{"formula": "Au(SeO3)Cl", "sg": "P-1", "xc": "r2SCAN+rVV10", "hole mass (at 6° from the normal to the bc plane) [m_e]": 2.0, "hole mass (at 6° from b) [m_e]": 9.1, "hole mass (at 2° from the normal to the ab plane) [m_e]": 15}
{"formula": "triclinic N2OZr2", "sg": "No. 1", "xc": "DFT-r2SCAN", "hole mass (at 8° from [110]) [m_e]": 0.90, "hole mass (at 11° from [011]) [m_e]": 1.8, "hole mass (at 8° from [101]) [m_e]": 7.7}
{"formula": "hexagonal ordered SrAgAs0.5P0.5", "sg": "No. 187", "xc": "DFT-r2SCAN", "hole mass (in the ab plane) [m_e]": 0.14, "hole mass (along c) [m_e]": 0.94}
{"formula": "BaGaSnH", "sg": "P3m1", "xc": "DFT-r2SCAN", "hole mass (in the ab plane) [m_e]": 0.14, "hole mass (along c) [m_e]": 0.89}
{"formula": "La2IBr5", "sg": "Pm", "xc": "r2SCAN+rVV10", "hole mass (at 2° from [101]) [m_e]": 1.0, "hole mass (along b) [m_e]": 1.4, "hole mass (along [10−1]) [m_e]": 7.8}
{"formula": "trigonal Ac2H2IP", "sg": "No. 164", "xc": "DFT-r2SCAN", "hole mass (in the ab plane) [m_e]": 0.37}
{"formula": "trigonal F6RhTl2", "sg": "No. 164", "xc": "DFT-r2SCAN", "hole mass (in the ab plane) [m_e]": 4.0, "hole mass (along c) [m_e]": 36}
{"formula": "monoclinic CaGeMg3N4", "sg": "No. 8", "xc": "DFT-r2SCAN", "hole mass (along b) [m_e]": 0.46, "hole mass (at 2° from a) [m_e]": 3.8}
{"formula": "Tl3Sm3HfS8", "sg": "R-3m", "xc": "r2SCAN+rVV10", "hole mass (in the ab plane) [m_e]": 0.72, "hole mass (along c) [m_e]": 0.22}
{"formula": "trigonal Br6CsPbY", "sg": "No. 149", "xc": "r2SCAN+rVV10", "hole mass (in the ab plane) [m_e]": 4.3, "hole mass (along c) [m_e]": 9.6}
{"formula": "monoclinic Cs3PuTe6Y2", "sg": "No. 12", "xc": "r2SCAN+rVV10", "hole mass (at 5° from a) [m_e]": 0.27, "hole mass (along b) [m_e]": 0.87, "hole mass (at 5° from the normal to the ab plane) [m_e]": 3.5}
{"formula": "triclinic C12H30Cl2N2NiO6", "sg": "No. 2", "xc": "r2SCAN+rVV10", "hole mass (at 8° from c) [m_e]": 7.8, "hole mass (at 13° from [1−10]) [m_e]": 35, "hole mass (at 26° from [110]) [m_e]": 43}